DFT (PBEsol) run on La4CuAlO8 in C2/m, No. 12 finished: conventional cell volume (28 atoms) = 373.8 Å³
r2SCAN meta-GGA run on Hg2Zn2S3Se in P3m1, No. 156 finished: unit cell volume = 188.5 Å³, number of atoms in the cell = 8